Compound; Symmetry; System; Theory; Result
TiMo8; I4/mmm; -; r²SCAN; "absorption of a small sphere in water (400 to 700 nm) 9.6 μm²/μm³; absorption of a small sphere in water (700 to 1350 nm) 3.7 μm²/μm³"
Pb₂SeTe₆Zn₅; R3m; -; GGA-PBEsol; formation energy -0.22 eV per atom
stannite CdCu₂GeSe₄; I4̄2m; (001) surface plane; r²SCAN; adsorption energy of whole H2O in r2SCAN -0.38 eV
In₂Ni; Fddd; -; r²SCAN; "unscreened plasma energy of free electrons 5.08 eV; least unscreened plasma energy over polarisations 4.61 eV; lowest plasmon 12.46 eV; sunlight absorbed by an opaque piece 35 %; daylight through a 10 nm film 21 %; width of hyperbolic range 0.00 eV"
O₂Ti₅; C2/c; -; r²SCAN; "shear modulus 88.7 GPa; Young's modulus 228 GPa; Poisson ratio 0.29; density 4.98 g/cm³; hydrostatic bulk modulus 177 GPa; universal anisotropy index 0.43"
F₈NpRbTl₂; I4̄m2; -; r²SCAN; "electron density of states mass 9.6 m_e; effective density of conduction states at 300 K 7.4e+20 per cm³; distance to the next conduction band of its spin 0.33 eV; distance to the conduction bottom of the other spin 1.39 eV; hole mass 5.2 m_e; hole density of states mass 4.5 m_e"
Ti5ZnSb3; P63/mcm; -; r²SCAN; "plasma frequency 2.25 eV; rms Fermi velocity 2.79 ×10⁵ m/s; resistivity times mean free path 28.8 ×10⁻¹⁶ Ω m²; lowest plasma frequency 2.22 eV; highest plasma frequency 2.26 eV; resistivity times mean free path along best axis 28.4 ×10⁻¹⁶ Ω m²"
AlIr₂NiZn₂Zr₃; Amm2; 193Ir Mössbauer effect; r²SCAN; isomer shift against Ir metal (Ir) 2.07 mm/s
CrNi₃Rh₁₂; P4/mmm; -; r²SCAN; "mean Bader basin volume (Cr) 9.4 Å³; mean Bader basin volume (Ni) 10.4 Å³; mean Bader basin volume (Rh) 14.3 Å³"
BaCo₄Ge₆; I4̄2m; -; r²SCAN; magnetic moment 0.05 μB per atom
CaCd₂Te₄Zn; R3m; -; SCAN+rVV10; electron effective mass 0.11 electron masses
AsLaNiO; P4/nmm; -; r²SCAN; "unscreened plasma energy of free electrons 3.82 eV; least unscreened plasma energy over polarisations 0.36 eV; lowest plasmon 1.30 eV; width of clear window above plasmon 0.00 eV; sunlight absorbed by an opaque piece 61 %; daylight through a 10 nm film 50 %"